Computed values

Crystal	Space group	Case	Functional	Remark	Result
Lu2Ru3Pt	R-3m	-	r2SCAN meta-GGA	-	lowest ω_opt(Γ) (< 0 if imaginary) 81.20 cm⁻¹
Ca2CN2O	R-3m	-	DFT (PBEsol)	-	lowest ω_opt(Γ) (< 0 if imaginary) 112.7 cm⁻¹; orientationally averaged electronic relative permittivity εr,∞ 3.637; zero-frequency electronic refractive index (directional average) 1.907; birefringence (ne − no) 0.317
Ga3AlAs3N	Pmm2	-	GFN1-xTB (tight binding)	-	lowest ω_opt(Γ) (< 0 if imaginary) 56.30 cm⁻¹
O1-NiO2	P-3m1	+0.8% uniaxial strain along [1-100]	r2SCAN+D3(BJ)	-	lowest ω_opt(Γ) (< 0 if imaginary) 528.2 cm⁻¹
LiLuNiSn	F-43m	-	SevenNet-l3i5 (machine-learned potential)	-	lowest ω_opt(Γ) (< 0 if imaginary) 116.9 cm⁻¹
FeWB4	Immm	-	PET-OMat-S (machine-learned potential)	-	lowest ω_opt(Γ) (< 0 if imaginary) -58.08 cm⁻¹
Ag2HgHfSTe3	Cm	-	DFT (PBEsol)	-	lowest ω_opt(Γ) (< 0 if imaginary) 21.69 cm⁻¹
Ra2ZnTeO6	Fm-3m	-	DFT (PBEsol)	-	lowest ω_opt(Γ) (< 0 if imaginary) 100.5 cm⁻¹
NpN	P6_3mc	-	PET-OMat-S (machine-learned potential)	-	lowest ω_opt(Γ) (< 0 if imaginary) 71.27 cm⁻¹
Ba2TlIO6	R3	in the unit cell of Sr2TlIO6	r2SCAN meta-GGA	-	lowest ω_opt(Γ) (< 0 if imaginary) -79.33 cm⁻¹; orientationally averaged electronic relative permittivity εr,∞ 4.500; zero-frequency electronic refractive index (directional average) 2.121
In2ZrF6	C2/m	uniaxial strain ∥ [100]: +2%, transverse dimensions constant	r2SCAN meta-GGA	-	lowest ω_opt(Γ) (< 0 if imaginary) 32.98 cm⁻¹; orientationally averaged electronic relative permittivity εr,∞ 3.110; zero-frequency electronic refractive index (directional average) 1.764
Ag2ZnSnS4	I-42m	under biaxial strain of +0.5% in the (001) plane	BEEF-vdW	-	lowest ω_opt(Γ) (< 0 if imaginary) 42.72 cm⁻¹
MgLa2Y	P4mm	-	GAM	-	lowest ω_opt(Γ) (< 0 if imaginary) 69.13 cm⁻¹
InSeF	C2/m	-	r2SCAN+D3(BJ)	-	lowest ω_opt(Γ) (< 0 if imaginary) 66.77 cm⁻¹
TiNbMoCu	F-43m	-	DFT (PBEsol)	-	lowest ω_opt(Γ) (< 0 if imaginary) 173.2 cm⁻¹
SrMgAgSn2	I-4m2	-1.5% uniaxial strain along [001]	DFT (PBEsol)	-	lowest ω_opt(Γ) (< 0 if imaginary) 34.27 cm⁻¹
TiTaCr4	F-43m	(110) plane strained biaxially by +2%, remaining dimensions unchanged	r2SCAN meta-GGA	-	lowest ω_opt(Γ) (< 0 if imaginary) 165.3 cm⁻¹
MoVC	P2_1/m	-	DFT (PBEsol)	-	lowest ω_opt(Γ) (< 0 if imaginary) 194.8 cm⁻¹; electron-phonon coupling parameter 0.301; electron mean free path at 300 K 8.161 nm
defect chalcopyrite MnGa2S4	-	under biaxial strain of +1.5% in the (001) plane	r2SCAN meta-GGA	-	lowest ω_opt(Γ) (< 0 if imaginary) 106.6 cm⁻¹
YInSe2	R3m	-	DFT (PBEsol)	doubtful: it relaxed to a cell whose proportions differ from the given one's by over 8%	lowest ω_opt(Γ) (< 0 if imaginary) 48.63 cm⁻¹
Sn3SiGe4	Amm2	-	DFT (PBEsol)	metallic, and in good metals electrons carry most of the heat; the lattice part leaves out scattering by electrons, so may be too high	lowest ω_opt(Γ) (< 0 if imaginary) 38.50 cm⁻¹; orientation-averaged phonon thermal conductivity at 300 K 14.83 W/mK; orientation-averaged phonon thermal conductivity at 300 K for isotopically pure material 15.79 W/mK
Ta4MoC4	I4/m	-	HSE06 hybrid DFT	-	lowest ω_opt(Γ) (< 0 if imaginary) 143.7 cm⁻¹
AlGaNP	P1	+0.75% axial strain in the [100] direction	DFT (PBEsol)	-	lowest ω_opt(Γ) (< 0 if imaginary) 106.2 cm⁻¹
Ti2ZnN MAX phase	-	under biaxial strain of +1% in the (0001) plane	r2SCAN meta-GGA	-	lowest ω_opt(Γ) (< 0 if imaginary) 84.84 cm⁻¹
CaNi2LiZn2	P-3m1	-	DFT (PBEsol)	-	lowest ω_opt(Γ) (< 0 if imaginary) 56.51 cm⁻¹
ZrCuSn	P6_3mc	-	r2SCAN meta-GGA	-	lowest ω_opt(Γ) (< 0 if imaginary) 92.94 cm⁻¹
Pb2CdI6	P-31m	under biaxial strain of -1.5% in the (0001) plane	r2SCAN+D3(BJ)	-	lowest ω_opt(Γ) (< 0 if imaginary) 19.56 cm⁻¹
VIr2Zn	P4/mmm	under biaxial strain of +1% in the (001) plane	HSE06 hybrid DFT	-	lowest ω_opt(Γ) (< 0 if imaginary) 71.57 cm⁻¹
C4H6O2Te2	P-1	-	rVV10	-	lowest ω_opt(Γ) (< 0 if imaginary) 38.64 cm⁻¹
ZrNi5	Cmmm	+0.8% axial strain in the [010] direction	r2SCAN meta-GGA	-	lowest ω_opt(Γ) (< 0 if imaginary) 135.7 cm⁻¹
BaCaLi2P2	P-3m1	-	PET-OMAD-S (machine-learned potential)	-	lowest ω_opt(Γ) (< 0 if imaginary) 80.63 cm⁻¹
Na2O	P4_2/mnm	-	DFT (PBEsol)	-	lowest ω_opt(Γ) (< 0 if imaginary) 73.42 cm⁻¹; orientation-averaged phonon thermal conductivity at 300 K 7.359 W/mK; lattice contribution to the thermal conductivity normal to the c axis at 300 K 6.391 W/mK; lattice thermal conductivity κL along c at 300 K 9.297 W/mK; orientation-averaged phonon thermal conductivity at 300 K for isotopically pure material 7.361 W/mK